- Sc2MnZrO6 (R3): r²SCAN (remark: another spin order may be lower) total magnetic moment 5.0 μB per formula unit